Simulation summary

Within PET-MAD-S 1.6 (machine-learned potential), Ba₂CaF₆ [P-3m1] is found to have a conventional cell volume (9 atoms) of 159.2 Å³.

Ba₂YbF₆ [P-3m1] was studied in DFT-PBE, where its conventional cell volume equals 155.3 Å³ and its number of atoms in the cell equals 9.

Within hybrid DFT (HSE06), SrAl₂S₄ (strontium thioaluminate) [I-4] is found to have a conventional cell volume (14 atoms) of 343.1 Å³ and a volume per atom of 24.51 Å³.

Within DFT (r2SCAN), YGeTaO₆ [P312] is found to have a conventional cell volume (9 atoms) of 109.7 Å³.